Simulation summary

Nb$_{2}$VW$_{3}$Mo$_{6}$ in Immm, no. 71
functional: r²SCAN
quadrupole coupling size (V): 1.45 MHz
highest NQR line (V): 0.310 MHz

Ba$_{2}$Ag$_{3}$AlGe$_{4}$ in P$\bar{4}$m2, no. 115
functional: r²SCAN
quadrupole coupling size (Al): 3.39 MHz
highest NQR line (Al): 1.02 MHz

AgPbZnCl5 in C2/c
functional: r2SCAN+rVV10
quadrupole coupling size (Zn): 5.72 MHz
highest NQR line (Zn): 1.72 MHz

Li2Sc2USe6 in C2/m
functional: r²SCAN
quadrupole coupling size (Sc): 3.48 MHz
highest NQR line (Sc): 0.746 MHz

CsAuAsS$_{3}$ in C2/m, no. 12
functional: r2SCAN+rVV10
quadrupole coupling size (As): 39.4 MHz
highest NQR line (As): 19.8 MHz

Hf$_{2}$ZrIr$_{3}$ in Cmmm, no. 65
functional: r²SCAN
quadrupole coupling size (Zr): 16.6 MHz
highest NQR line (Zr): 4.78 MHz

MgPd$_{4}$Sb in C2/m, no. 12
functional: r²SCAN
quadrupole coupling size (Sb): 52.5 MHz
highest NQR line (Sb): 15.6 MHz

Ca$_{2}$Pd$_{5}$Zn$_{2}$Ga in P4/mbm, no. 127
functional: r²SCAN
quadrupole coupling size (Zn): 12.8 MHz
highest NQR line (Zn): 3.82 MHz
field gradient Vzz (Ga): 0.75 ×10²¹ V/m²
field gradient's asymmetry (Ga): 0.00
quadrupole coupling size (Ga): 3.10 MHz
highest NQR line (Ga): 1.55 MHz

TiZnSb in P4/nmm, no. 129
functional: r²SCAN
quadrupole coupling size (Zn): 11.1 MHz
highest NQR line (Zn): 3.34 MHz
field gradient Vzz (Sb): -10.9 ×10²¹ V/m²
field gradient's asymmetry (Sb): 0.00
quadrupole coupling size (Sb): 143 MHz
highest NQR line (Sb): 42.9 MHz

Ag$_{2}$BeGeS$_{4}$ in I$\bar{4}$, no. 82
functional: r²SCAN
quadrupole coupling size (Ge): 1.40 MHz
highest NQR line (Ge): 0.233 MHz
field gradient Vzz (S): 13.1 ×10²¹ V/m²
field gradient's asymmetry (S): 0.31
quadrupole coupling size (S): 22.0 MHz
highest NQR line (S): 11.2 MHz

TiPt$_{6}$Sb in P4/mmm, no. 123
functional: r²SCAN
quadrupole coupling size (Sb): 38.7 MHz
highest NQR line (Sb): 11.6 MHz

Ga2GeS in I-42d
functional: r²SCAN
quadrupole coupling size (Ge): 2.61 MHz
highest NQR line (Ge): 0.435 MHz
field gradient Vzz (S): 1.09 ×10²¹ V/m²
field gradient's asymmetry (S): 0.00
quadrupole coupling size (S): 1.82 MHz
highest NQR line (S): 0.911 MHz

NiSc$_{2}$B$_{4}$O$_{10}$ in P2$_{1}$/c, no. 14
functional: r2SCAN+U
quadrupole coupling size (Sc): 18.5 MHz
highest NQR line (Sc): 3.84 MHz

RbKHgZnAs$_{2}$ in P3m1, no. 156
functional: r2SCAN+rVV10
quadrupole coupling size (K): 1.11 MHz
highest NQR line (K): 0.555 MHz
field gradient Vzz (Zn): 11.3 ×10²¹ V/m²
field gradient's asymmetry (Zn): 0.00
quadrupole coupling size (Zn): 33.3 MHz
highest NQR line (Zn): 9.99 MHz

Sr2Ir4InGa3 in P-4m2
functional: r²SCAN
quadrupole coupling size (In): 27.9 MHz
highest NQR line (In): 4.64 MHz

La$_{8}$CoRuPd$_{2}$ in P2/m, no. 10
functional: r²SCAN
quadrupole coupling size (Ru): 44.6 MHz
highest NQR line (Ru): 13.3 MHz
field gradient Vzz (Pd): -4.31 ×10²¹ V/m²
field gradient's asymmetry (Pd): 0.62
quadrupole coupling size (Pd): 68.8 MHz
highest NQR line (Pd): 19.4 MHz

SrMgPd in Pnma, no. 62
functional: r²SCAN
quadrupole coupling size (Mg): 0.370 MHz
highest NQR line (Mg): 0.109 MHz
field gradient Vzz (Pd): -5.42 ×10²¹ V/m²
field gradient's asymmetry (Pd): 0.58
quadrupole coupling size (Pd): 86.6 MHz
highest NQR line (Pd): 24.5 MHz

Ni$_{9}$Zn$_{2}$Sb in P4/mmm, no. 123
functional: r²SCAN
quadrupole coupling size (Sb): 53.2 MHz
highest NQR line (Sb): 16.0 MHz

CoPdPtAu in P4mm, no. 99
functional: r²SCAN
quadrupole coupling size (Pd): 35.7 MHz
highest NQR line (Pd): 10.7 MHz

LiScIn2Br6 in P21/c
functional: r2SCAN+rVV10
quadrupole coupling size (Sc): 0.953 MHz
highest NQR line (Sc): 0.183 MHz
field gradient Vzz (In): -1.58 ×10²¹ V/m²
field gradient's asymmetry (In): 0.63
quadrupole coupling size (In): 29.6 MHz
highest NQR line (In): 4.77 MHz

BiGaTi2S6 in P21/m
functional: r²SCAN
quadrupole coupling size (Ga): 12.2 MHz
highest NQR line (Ga): 6.28 MHz

V2CuAl in P4/mmm
functional: r²SCAN
quadrupole coupling size (Cu): 28.3 MHz
highest NQR line (Cu): 14.2 MHz
field gradient Vzz (Al): -2.18 ×10²¹ V/m²
field gradient's asymmetry (Al): 0.00
quadrupole coupling size (Al): 7.74 MHz
highest NQR line (Al): 2.32 MHz

Sr$_{2}$Ca(AsO$_{4}$)$_{2}$ in R$\bar{3}$m, no. 166
functional: r²SCAN
quadrupole coupling size (Ca): 4.41 MHz
highest NQR line (Ca): 0.945 MHz
field gradient Vzz (As): -2.30 ×10²¹ V/m²
field gradient's asymmetry (As): 0.00
quadrupole coupling size (As): 17.3 MHz
highest NQR line (As): 8.64 MHz

Cs$_{2}$LiCrS$_{4}$ in Fddd, no. 70
functional: r2SCAN+rVV10
quadrupole coupling size (Li): 0.043 MHz
highest NQR line (Li): 0.022 MHz
field gradient Vzz (Cr): -4.01 ×10²¹ V/m²
field gradient's asymmetry (Cr): 0.68
quadrupole coupling size (Cr): 14.5 MHz
highest NQR line (Cr): 7.82 MHz

NaYbCu$_{2}$F$_{8}$ in I422, no. 97
functional: r2SCAN+U
quadrupole coupling size (Cu): 92.3 MHz
highest NQR line (Cu): 46.2 MHz
field gradient Vzz (F): 8.12 ×10²¹ V/m²
field gradient's asymmetry (F): 0.37

Ca$_{2}$Pd$_{6}$InB in C2/m, no. 12
functional: r²SCAN
quadrupole coupling size (In): 464 MHz
highest NQR line (In): 77.3 MHz
field gradient Vzz (B): -0.18 ×10²¹ V/m²
field gradient's asymmetry (B): 0.17
quadrupole coupling size (B): 0.175 MHz
highest NQR line (B): 0.088 MHz

Sc$_{3}$MnAl$_{3}$Sn$_{2}$ in P$\bar{6}$2m, no. 189
functional: r²SCAN
quadrupole coupling size (Mn): 3.87 MHz
highest NQR line (Mn): 1.16 MHz
field gradient Vzz (Al): -2.01 ×10²¹ V/m²
field gradient's asymmetry (Al): 0.19
quadrupole coupling size (Al): 7.12 MHz
highest NQR line (Al): 2.12 MHz

TiV$_{2}$Mo in P4/mmm, no. 123
functional: r²SCAN
quadrupole coupling size (V): 0.256 MHz
highest NQR line (V): 0.051 MHz
field gradient Vzz (Mo): 1.07 ×10²¹ V/m²
field gradient's asymmetry (Mo): 0.55
quadrupole coupling size (Mo): 0.571 MHz
highest NQR line (Mo): 0.163 MHz

Ti9In2Ga in P4/mmm
functional: r²SCAN
quadrupole coupling size (Ga): 1.45 MHz
highest NQR line (Ga): 0.726 MHz

Pt$_{2}$SbS$_{4}$ in I4$_{1}$/a, no. 88
functional: r²SCAN
quadrupole coupling size (S): 5.27 MHz
highest NQR line (S): 3.00 MHz

CsNaAgF$_{6}$ in C2, no. 5
functional: r²SCAN
quadrupole coupling size (Na): 2.03 MHz
highest NQR line (Na): 1.09 MHz
field gradient Vzz (Ag): -19.3 ×10²¹ V/m²
field gradient's asymmetry (Ag): 0.02

Sc$_{2}$MgSiC in P4/mmm, no. 123
functional: r²SCAN
quadrupole coupling size (Mg): 24.5 MHz
highest NQR line (Mg): 7.35 MHz
field gradient Vzz (Si): -0.27 ×10²¹ V/m²
field gradient's asymmetry (Si): 0.00
field gradient Vzz (C): 1.28 ×10²¹ V/m²
field gradient's asymmetry (C): 0.00